DFT results

- HfVZr3S10 (P3m1, trigonal): rev-vdW-DF2 unit cell volume (Z = 1) 318.6 Å³